Simulation summary

InGaAl4As6 (space group Cm, no. 8); PBEsol; unit cell volume (24 atoms) 568.8 Å³; volume per atom 23.70 Å³
Eu2AuPb (space group P4/mmm, no. 123); r2SCAN; unit cell volume 114.6 Å³; number of atoms in the cell 4
MgPbSnTe3 (space group P3m1); r2SCAN; volume of the unit cell 187.6 Å³; number of atoms in the cell 6
MnPdPt (space group I4/mmm, no. 139); r2SCAN; unit cell volume 356.9 Å³; number of formula units Z 8